crystal; space group; case; theory; cleaving energy [J m⁻²]
graphite (carbon); P6₃/mmc, hexagonal; two-dimensional (2D) nanosheet, 2 monolayers; r²SCAN+rVV10; 0.4